When monoclinic Cd3Hg2STe4 [Cm] is calculated with PET-MAD-S 1.6 (machine-learned potential), the volume of the unit cell is 664.1 Å³, the number of formula units Z is 2 and the volume per atom is 33.21 Å³.

We ran GGA-PBE on trigonal Co2NiSi6 [P-3m1] and found that its conventional cell volume (9 atoms) is 116.4 Å³.

We ran sX-LDA on tetragonal CuAgZnSiSe4 [I-4] and found that its cell volume (Z = 2) is 356.1 Å³ and its volume per atom is 22.26 Å³.

We ran r2SCAN+rVV10 on monoclinic BaTiN2 [P2_1/c] and found that its volume of the conventional unit cell is 283.5 Å³ and its number of formula units Z is 4.

When CdI2-type stannic selenide is calculated with PET-MAD-S 1.6+D3(BJ) (machine-learned potential), the cell volume V (3 atoms) is 78.33 Å³ and the volume per atom is 26.11 Å³.

When orthorhombic Ti4InAlN2 [Pmma] is calculated with r²SCAN, the volume of the conventional unit cell is 437.8 Å³ and the number of formula units Z is 4.

When tetragonal hafnium titanate [P-42_1m] is calculated with GGA-PBEsol, the unit cell volume (12 atoms) is 136.0 Å³.

When BaHf(BO3)2 [R-3] is calculated with r²SCAN, the unit cell volume (hexagonal axes, 30 atoms) is 390.0 Å³.

When NaCl-type lanthanum monoantimonide is calculated with SevenNet-l3i5 (machine-learned potential), the volume of the conventional unit cell is 280.5 Å³ and the number of formula units Z is 4.

We ran r²SCAN on WCr [Cmmm] and found that its unit cell volume (Z = 2) is 57.24 Å³.

We ran r2SCAN+D3(BJ) on paraelectric antimony sulphoiodide and found that its cell volume V (12 atoms) is 361.4 Å³ and its volume per atom is 30.12 Å³.

We ran r²SCAN on tetragonal LiRh3Cd4 [I4/mmm] and found that its volume of the conventional unit cell (Z = 2) is 261.1 Å³.

When tetragonal Pt8Co2ZnHg [I4/mmm] is calculated with vdW-DF2, the unit cell volume is 402.9 Å³, the number of atoms in the cell is 24 and the volume per atom is 16.79 Å³.

We ran PBE+D3(BJ) on rhombohedral Ga2TeSe [R3m] and found that its unit cell volume (hexagonal axes) is 324.7 Å³ and its number of formula units Z is 3.

When tetragonal FeAu2Ni [P4/mmm] is calculated with GGA-PBEsol (remark: not the ground state), the unit cell volume (4 atoms) is 56.50 Å³ and the volume per atom is 14.12 Å³.

When tetragonal Fe3Pt2 [I4/mmm] is calculated with PET-OMat-S (machine-learned potential), the cell volume (Z = 2) is 136.6 Å³ and the volume per atom is 13.66 Å³.

When Zr3Mo2VN6 [P3m1] is calculated with GGA-PBEsol, the conventional cell volume (12 atoms) is 128.2 Å³.

We ran SevenNet-l3i5 (machine-learned potential) on tetragonal NaAgCdGeO4 [I-4] and found that its unit cell volume is 245.2 Å³ and its number of atoms in the cell is 16.

We ran GGA-PBEsol on monoclinic In3Ga3Sb2AsP3 [Cm] and found that its cell volume is 617.3 Å³ and its number of atoms in the cell is 24.

We ran HSE06 on orthorhombic Y2WN4 [Pnma] and found that its unit cell volume (Z = 4) is 429.0 Å³.

We ran rigid-ion Morse (force field) on trigonal CaSrSc4O8 [P-31m] and found that its unit cell volume is 242.5 Å³, its number of formula units Z is 1 and its volume per atom is 17.32 Å³.

When triclinic LaMg2AsS5 [P-1] is calculated with r2SCAN+rVV10, the unit cell volume is 1526 Å³ and the number of atoms in the cell is 72.

We ran PET-OMat-S (machine-learned potential) on rhombohedral HfW2Si2C5 [R3m] and found that its unit cell volume (hexagonal axes) is 377.8 Å³, its number of atoms in the cell is 30 and its volume per atom is 12.59 Å³.

When tetragonal ZnCdTe2 [P-4m2] is calculated with r²SCAN, the unit cell volume is 127.1 Å³ and the number of formula units Z is 1.

When CaMgSe2 [R-3m] is calculated with r²SCAN, the unit cell volume (hexagonal axes, 12 atoms) is 278.6 Å³ and the volume per atom is 23.22 Å³.

When Si2S3O [C2] is calculated with HSE06, the volume of the unit cell (Z = 2) is 249.2 Å³.

We ran GGA-PBEsol on α-Ti2Se and found that its conventional cell volume is 566.6 Å³ and its number of atoms in the cell is 36.

We ran r²SCAN on Al4NP2As [Pm] and found that its unit cell volume (Z = 1) is 143.9 Å³.

We ran PET-MAD-S 1.6 (machine-learned potential) on MgAu2SiS2Se2 [C2] and found that its unit cell volume is 378.4 Å³, its number of atoms in the cell is 16 and its volume per atom is 23.65 Å³.

When monoclinic BiSb(PO4)2 [Pm] is calculated with r²SCAN, the cell volume V (12 atoms) is 164.0 Å³.

When monoclinic Na2Sb2SeS3 [C2/m] is calculated with HSE06, the cell volume V is 763.5 Å³ and the number of formula units Z is 4.

When orthorhombic FeGa2N3 [Cmc2_1] is calculated with r²SCAN, the volume of the conventional unit cell (Z = 4) is 274.8 Å³.